First-principles data

NaCa3Zn2 (space group P4mm, tetragonal), keeping the SrCa3Zn2 lattice / r2SCAN / lowest q = 0 optical phonon frequency ν_opt (minus sign if imaginary): 43.05 cm^-1
YCuPb5 (space group P4/mmm, tetragonal) / r2SCAN (remark: doubtful) / lowest q = 0 optical phonon frequency ν_opt (minus sign if imaginary): 33.07 cm^-1
Hf2Pd3Ag (space group P4mm, tetragonal), under uniaxial strain of +0.5% in the [001] direction / HSE06 / lowest q = 0 optical phonon frequency ν_opt (minus sign if imaginary): 76.79 cm^-1
SiSn (space group P63mc, hexagonal), +1% biaxial strain parallel to (0001) / GFN1-xTB (tight binding) / lowest q = 0 optical phonon frequency ν_opt (minus sign if imaginary): 26.96 cm^-1
BaRh3B2 (space group P6/mmm, hexagonal), +2% biaxial strain parallel to (0001) / HSE06 / lowest q = 0 optical phonon frequency ν_opt (minus sign if imaginary): 80.57 cm^-1
Na2HfF6 (space group Immm) / r2SCAN / lowest q = 0 optical phonon frequency ν_opt (minus sign if imaginary): 36.49 cm^-1
Hf3Fe2Ni (space group P4/mmm, tetragonal), [100] axis strained by +3%, remaining dimensions unchanged / MACE-MPA-0 (machine-learned potential) / lowest q = 0 optical phonon frequency ν_opt (minus sign if imaginary): 53.65 cm^-1
Zn2Pb3SnS6 (space group P3m1) / PET-OMAD-S (machine-learned potential) / lowest q = 0 optical phonon frequency ν_opt (minus sign if imaginary): -98.10 cm^-1
CdHgZn3Se5 (space group Imm2, orthorhombic) / r2SCAN / lowest q = 0 optical phonon frequency ν_opt (minus sign if imaginary): 24.00 cm^-1 / κl,avg (300 K): 2.122 W/m-K / orientation-averaged phonon thermal conductivity at 300 K for isotopically pure material: 2.161 W/m-K
SnSi7 (space group Cm, monoclinic), under biaxial strain of +1.6% in the (001) plane, other dimensions fixed / GFN1-xTB (tight binding) / lowest q = 0 optical phonon frequency ν_opt (minus sign if imaginary): 62.86 cm^-1
In2Al2N3As (space group Pm, monoclinic), -2% biaxial strain parallel to (001) / PET-MAD-S 1.6 (machine-learned potential) / lowest q = 0 optical phonon frequency ν_opt (minus sign if imaginary): 65.21 cm^-1
Mn2OsSn (space group F-43m), on the lattice of Mn2FeSn / PET-OMat-S (machine-learned potential) / lowest q = 0 optical phonon frequency ν_opt (minus sign if imaginary): 207.1 cm^-1
BaNiO2 (space group Cmcm, orthorhombic) / PBEsol / lowest q = 0 optical phonon frequency ν_opt (minus sign if imaginary): 21.71 cm^-1
InGa2TeSe2 (space group P3m1, trigonal), +2.4% biaxial strain parallel to (0001) / r2SCAN+D3(BJ) / lowest q = 0 optical phonon frequency ν_opt (minus sign if imaginary): 15.64 cm^-1
InAl3Bi4 (space group P3m1, trigonal) / SevenNet-l3i5 (machine-learned potential) / lowest q = 0 optical phonon frequency ν_opt (minus sign if imaginary): 21.04 cm^-1
L12 Ni3Ge (space group Pm-3m), -0.8% uniaxial strain along [111] / r2SCAN / lowest q = 0 optical phonon frequency ν_opt (minus sign if imaginary): 169.9 cm^-1
Ga4Al3PAs6 (space group R3m, rhombohedral), under uniaxial strain of +1.5% in the [0001] direction / SevenNet-0 (machine-learned potential) / lowest q = 0 optical phonon frequency ν_opt (minus sign if imaginary): 33.98 cm^-1
ZrAuCu4 (space group F-43m), -0.8% biaxial strain in the (111) plane / EAM (force field) / lowest q = 0 optical phonon frequency ν_opt (minus sign if imaginary): 76.86 cm^-1
cubic magnesium silicide, under uniaxial strain of +2% in the [111] direction / r2SCAN / lowest q = 0 optical phonon frequency ν_opt (minus sign if imaginary): 258.2 cm^-1
antiperovskite Ca3SnO (space group Pm-3m, cubic) / HSE06 / lowest q = 0 optical phonon frequency ν_opt (minus sign if imaginary): 121.8 cm^-1
Ga3AlPAs3 (space group Amm2, orthorhombic), +0.75% biaxial strain parallel to (001) / r2SCAN / lowest q = 0 optical phonon frequency ν_opt (minus sign if imaginary): 66.63 cm^-1
Al2PSb (space group Pmc21, orthorhombic), under uniaxial strain of +2.4% in the [001] direction / r2SCAN / lowest q = 0 optical phonon frequency ν_opt (minus sign if imaginary): 60.22 cm^-1
BaAuGe (space group P-6m2, hexagonal) / PET-OMat-S (machine-learned potential) / lowest q = 0 optical phonon frequency ν_opt (minus sign if imaginary): 54.76 cm^-1
Co3Bi (space group I4/mmm, tetragonal) / PBEsol / lowest q = 0 optical phonon frequency ν_opt (minus sign if imaginary): 136.3 cm^-1